Task: estimate the DFT (r2SCAN) result for Zr3Cu4Ge6 (I4/mmm).
Answer: EFG Vzz (Cu) -1.31 ×10²¹ V/m², EFG asymmetry parameter η at the Cu site 0.45, magnitude of CQ(Cu) 6.96 MHz and position of the highest-frequency peak in the copper NQR spectrum 3.59 MHz

Q: What does DFT (r2SCAN) give for Rh3Ti2 (No. 139)?
A: The absorption cross section per unit volume of a small sphere in water from 400 to 700 nm is 8.4 μm²/μm³ and the absorption cross section per unit volume of a small sphere in water from 700 to 1350 nm is 5.1 μm²/μm³.

Q: What does DFT (r2SCAN) give for CoNi4V3 (No. 139)?
A: The DOS at EF is 0.63 per eV per atom.

Task: estimate the PET-OMat-S (machine-learned potential) result for CaSnTe2 (P4/mmm) (-1.5% biaxial strain in the (001) plane).
Answer: E(ε) − E(0) 5.003 meV atom⁻¹ and avg. in-plane stress (+ = tension) -1.683 GPa

Task: estimate the DFT (r2SCAN) result for the Rh15TiY16(110) surface (No. 225).
Answer: surface formation energy 1.3 J/m2

Q: What does r²SCAN+rVV10 give for Br5ClRb2Ta (No. 107)?
A: The Néel temperature is 13 K, the mean-field estimate of the ordering temperature is 31 K, the Curie–Weiss temperature is -29 K, the magnon bandwidth is 16 meV and the spin-wave velocity vsw (maximum) is 13 km/s.

Task: estimate the GW (G0W0@r²SCAN) result for AgNbO7Se2 (No. 63).
Answer: spectral weight of the quasiparticle peak at the VBM 0.75 and Z(CBM) 0.77

Q: What does r²SCAN+rVV10 give for Br3Cs (No. 62)?
A: The bulk modulus is 12 GPa.

Q: What does DFT-LDA give for the Cu2SSe2Si(100) surface (No. 36) (thickness t = 11.4 Å)?
A: The surface IP is 5.2 eV.

Q: What does HISS give for Ag2GeHgSe4 (No. 82)?
A: The average electron effective mass is 0.11 m₀.

Q: What does hybrid DFT (HSE06) give for CoNiS2 (No. 115) (remark: not the ground state; doubtful: it includes the strain energy of another functional's geometry)?
A: The ΔEf is -0.3 eV per atom.

Task: estimate the DFT (r2SCAN) result for the L11 AgPd(0001) surface.
Answer: surface formation energy 1.3 J/m2

Task: estimate the DFT (r2SCAN) result for Ni2PdPt5 (No. 1).
Answer: density of states at the Fermi level with spin-orbit coupling 1.03 per eV per atom

Task: estimate the HSEsol result for CoV (No. 221).
Answer: net spin moment 1.0 μB per atom

Task: estimate the DFT (r2SCAN) result for Ga2PdRh4Sc (No. 123).
Answer: colour parameter L* 78, CIE 1976 a* coordinate 1, CIE 1976 b* coordinate 0.00 and C* (CIELAB color) 1

Task: estimate the DFT (r2SCAN) result for CLa6NSn2 (No. 225).
Answer: plasma frequency ωp 3.57 eV, root-mean-square Fermi velocity 4.95 ×10⁵ m/s and ρ0λ product 19.4 ×10⁻¹⁶ Ω m²

Q: What does DFT (r2SCAN) give for IrPtB (P21/m)?
A: The ħω_p (intraband, unscreened) is 6.63 eV, the lowest principal unscreened plasma frequency is 6.23 eV, the −Re(ε)/Im(ε) at a wavelength of 633 nm is 0.61, the solar absorptance at zero transmittance is 30 %, the luminous transmittance T_lum for a 10 nm thin film is 27 % and the spectral width of the hyperbolic regime is 0.00 eV.

Q: What does r²SCAN with HSE06 band edges give for interstitial H in Al2(CN2)3 (R-3c) (in the growth that favours it most)?
A: The formation energy in the +1 charge state with the Fermi level at the valence band maximum is -0.79 eV, the formation energy in the 0 charge state with the Fermi level at the valence band maximum is 2.30 eV and the formation energy in the -1 charge state with the Fermi level at the valence band maximum is 4.43 eV.

Q: What does r²SCAN + SOC give for p-type carriers in NiP2Se6 (No. 5) (remark: The undoped crystal's own electrons and holes change the coefficient by 10 μV/K or more up to 10¹⁸ per cm³ at 300 K, up to 10²⁰ at 600 K and up to 10²¹ at 900 K, and the second set's often at heavier doping and lower temperature too. Those values, of which some even have their sign reversed, hang on the gap, and on giving electrons and holes the same relaxation time. r2SCAN usually makes a gap too narrow. HSE06 gives these bands a gap of 0.56 eV)?
A: The max. power factor/τ (Seebeck magnitude ≥ 100 μV/K, T = 300 K) is 8.1 ×10¹⁰ W/(m K² s).

Q: What does r²SCAN + SOC give for NaPSe4Zn (No. 82)?
A: The r2SCAN band gap with spin-orbit coupling is 2.27 eV.

Q: What does r²SCAN with HSE06 band edges give for Al on Mg's site in akimotoite (MgSiO3) (R-3) (in the growth that favours it most) (remark: further charges may be stable)?
A: The formation energy with the Fermi level at midgap is 0.26 eV.

Task: estimate the DFT (r2SCAN) result for BiHfIrO6 (P-31c) (at 300 K).
Answer: a-axis lattice thermal conductivity 2.2 W/mK, LTC along the b-axis 2.2 W/mK and c-axis lattice thermal conductivity 2.3 W/mK

Task: estimate the PET-OMat-S (machine-learned potential) result for AuHfNi2Zr (No. 65) ((001)-plane biaxial strain: +2%).
Answer: E(ε) − E(0) 6.603 meV atom⁻¹ and avg. in-plane stress (+ = tension) 3.386 GPa

Task: estimate the DFT (r2SCAN) result for DyPdGa2 (Cmcm).
Answer: EFG Vzz (Pd) -4.15 ×10²¹ V/m², EFG asymmetry parameter η at the Pd site 0.82, magnitude of CQ(Pd) 66.2 MHz, position of the highest-frequency peak in the palladium NQR spectrum 18.0 MHz, EFG Vzz (Ga) 3.82 ×10²¹ V/m² and EFG asymmetry parameter η at the Ga site 0.26